DFT results

Within DFT (r2SCAN), MnAu$_{14}$Al (space group #123) is found to have a Bader volume averaged over Mn sites of 11.0 Å³, a Bader volume averaged over Au sites of 18.3 Å³ and a Bader volume averaged over Al sites of 7.9 Å³. Within DFT (r2SCAN), Nb$_{2}$MnFe (space group #225) is found to have a Bader volume averaged over Nb sites of 14.4 Å³, a Bader volume averaged over Mn sites of 14.5 Å³ and a Bader volume averaged over Fe sites of 14.1 Å³. Within r2SCAN+rVV10, RbSn2Br5 (space group I4/mcm) is found to have a Bader volume averaged over Rb sites of 27.3 Å³, a Bader volume averaged over Sn sites of 23.4 Å³ and a Bader volume averaged over Br sites of 36.2 Å³. Within r2SCAN+rVV10, La8P3Te4Se (space group R-3m) is found to have a Bader volume averaged over La sites of 23.7 Å³, a Bader volume averaged over P sites of 33.0 Å³, a Bader volume averaged over Te sites of 42.0 Å³ and a Bader volume averaged over Se sites of 33.2 Å³. YAgOS (space group Pcca) was studied in DFT (r2SCAN), where its Bader volume averaged over Ag sites equals 18.1 Å³, its Bader volume averaged over Y sites equals 13.5 Å³, its Bader volume averaged over O sites equals 12.5 Å³ and its Bader volume averaged over S sites equals 25.3 Å³. Within DFT (r2SCAN), La$_{2}$Ni$_{3}$RuSi$_{4}$ (space group #115) is found to have a Bader volume averaged over La sites of 19.6 Å³, a Bader volume averaged over Ni sites of 14.7 Å³, a Bader volume averaged over Ru sites of 19.6 Å³ and a Bader volume averaged over Si sites of 15.2 Å³. Within DFT (r2SCAN), Ca$_{3}$NbPd$_{12}$ (space group #123) is found to have a Bader volume averaged over Ca sites of 11.3 Å³, a Bader volume averaged over Nb sites of 12.7 Å³ and a Bader volume averaged over Pd sites of 18.2 Å³. Within r2SCAN+rVV10, CrPoBr (space group #156) is found to have a Bader volume averaged over Cr sites of 12.5 Å³, a Bader volume averaged over Po sites of 38.4 Å³ and a Bader volume averaged over Br sites of 32.5 Å³. Sc4Sb2O (space group I4/mmm) was studied in DFT (r2SCAN), where its Bader volume averaged over Sc sites equals 12.4 Å³, its Bader volume averaged over Sb sites equals 38.9 Å³ and its Bader volume averaged over O sites equals 12.6 Å³. Within DFT (r2SCAN), Ta$_{2}$AlB$_{6}$ (space group #191) is found to have a Bader volume averaged over Ta sites of 11.5 Å³, a Bader volume averaged over Al sites of 4.0 Å³ and a Bader volume averaged over B sites of 8.8 Å³. Within DFT (r2SCAN), Sb$_{4}$O$_{7}$ (space group #2) is found to have a Bader volume averaged over Sb sites of 16.6 Å³ and a Bader volume averaged over O sites of 13.9 Å³. Rb2MgMnCl6 (space group R-3m) was studied in r2SCAN+U+rVV10, where its Bader volume averaged over Rb sites equals 28.0 Å³, its Bader volume averaged over Mg sites equals 5.3 Å³, its Bader volume averaged over Mn sites equals 10.8 Å³ and its Bader volume averaged over Cl sites equals 30.6 Å³. Within DFT (r2SCAN), MnFe2AlC (space group C2/m) is found to have a Bader volume averaged over Mn sites of 12.1 Å³, a Bader volume averaged over Fe sites of 12.4 Å³, a Bader volume averaged over Al sites of 11.3 Å³ and a Bader volume averaged over C sites of 9.3 Å³. Within r2SCAN+U, MnPdTeO$_{6}$ (space group #163) is found to have a Bader volume averaged over Mn sites of 10.1 Å³, a Bader volume averaged over Pd sites of 10.9 Å³, a Bader volume averaged over Te sites of 8.7 Å³ and a Bader volume averaged over O sites of 12.5 Å³. Ag$_{5}$Cr$_{2}$F$_{12}$ (space group #12) was studied in r2SCAN+U, where its Bader volume averaged over Ag sites equals 18.5 Å³, its Bader volume averaged over Cr sites equals 7.7 Å³ and its Bader volume averaged over F sites equals 13.6 Å³. Within r2SCAN+U, SrMnO3 (space group P63mc) is found to have a Bader volume averaged over Sr sites of 16.9 Å³, a Bader volume averaged over Mn sites of 6.5 Å³ and a Bader volume averaged over O sites of 13.2 Å³. TiNiGa (space group #187) was studied in DFT (r2SCAN), where its Bader volume averaged over Ti sites equals 10.4 Å³, its Bader volume averaged over Ni sites equals 15.1 Å³ and its Bader volume averaged over Ga sites equals 15.8 Å³. Cs2LiGeCl5 (space group Cmc21) was studied in r2SCAN+rVV10, where its Bader volume averaged over Cs sites equals 36.6 Å³, its Bader volume averaged over Li sites equals 3.8 Å³, its Bader volume averaged over Ge sites equals 17.3 Å³ and its Bader volume averaged over Cl sites equals 34.7 Å³. Sc$_{4}$C$_{2}$BiAs (space group #187) was studied in DFT (r2SCAN), where its Bader volume averaged over Sc sites equals 10.6 Å³, its Bader volume averaged over C sites equals 18.8 Å³, its Bader volume averaged over Bi sites equals 34.5 Å³ and its Bader volume averaged over As sites equals 26.8 Å³. Sr$_{3}$CdO$_{4}$ (space group #65) was studied in DFT (r2SCAN), where its Bader volume averaged over Sr sites equals 16.3 Å³, its Bader volume averaged over Cd sites equals 16.7 Å³ and its Bader volume averaged over O sites equals 15.7 Å³. Within DFT (r2SCAN), ScMo$_{6}$S$_{8}$ (space group #1) is found to have a Bader volume averaged over Sc sites of 11.5 Å³, a Bader volume averaged over Mo sites of 13.2 Å³ and a Bader volume averaged over S sites of 23.4 Å³. HfTiSi2O8 (space group I-4m2) was studied in DFT (r2SCAN), where its Bader volume averaged over Hf sites equals 9.2 Å³, its Bader volume averaged over Ti sites equals 7.0 Å³, its Bader volume averaged over Si sites equals 2.8 Å³ and its Bader volume averaged over O sites equals 12.7 Å³. Ti4IrPd (space group P4/mmm) was studied in DFT (r2SCAN), where its Bader volume averaged over Ti sites equals 12.4 Å³, its Bader volume averaged over Ir sites equals 22.6 Å³ and its Bader volume averaged over Pd sites equals 21.3 Å³. K$_{2}$LaBiO$_{4}$ (space group #10) was studied in DFT (r2SCAN), where its Bader volume averaged over K sites equals 19.4 Å³, its Bader volume averaged over La sites equals 19.0 Å³, its Bader volume averaged over Bi sites equals 19.4 Å³ and its Bader volume averaged over O sites equals 16.6 Å³.